Calculated properties

r2SCAN+rVV10 run on C14H19NO3 [P2_1, #4] finished: electrons per atom (filled shells, C 2p) = 2.8, band centre from the valence band top (filled shells, C 2p) = -4.37 eV, electrons per atom (filled shells, H 1s) = 0.7, band centre from the valence band top (filled shells, H 1s) = -4.89 eV, electrons per atom (filled shells, O 2p) = 4.7, band centre from the valence band top (filled shells, O 2p) = -3.13 eV